Calculated properties

Task: estimate the DFT (PBE) result for V₂Mn₃Ga₃ in No. 193.
Answer: unit cell volume 234.4 Å³ and number of atoms in the cell 16

Q: What does r2SCAN meta-GGA give for ordered CsZnSb₀.₅P₀.₅ in No. 51?
A: The unit cell volume (12 atoms) is 389.4 Å³.

Task: estimate the r²SCAN+rVV10 result for Pb₃Br₅Cl in No. 12.
Answer: unit cell volume (36 atoms) 1317 Å³

Q: What does r2SCAN meta-GGA give for α-dimanganese silicate?
A: The unit cell volume (Z = 4) is 322.0 Å³.

Q: What does r²SCAN+U give for VSiO₃ in No. 15?
A: The unit cell volume is 421.2 Å³, the number of atoms in the cell is 40 and the volume per atom is 10.53 Å³.

Q: What does PET-MAD-S 1.6 (machine-learned potential) give for In6PAs2Sb3 in P1?
A: The unit cell volume (Z = 1) is 372.6 Å³ and the volume per atom is 31.05 Å³.

Task: estimate the r²SCAN+rVV10 result for AlB₂N₃ in No. 42.
Answer: unit cell volume 240.8 Å³, number of atoms in the cell 24 and volume per atom 10.03 Å³

Q: What does DFT (PBEsol) give for alpha-NaFeO2-type potassium bismuth disulfide?
A: The unit cell volume (hexagonal axes, Z = 3) is 319.2 Å³.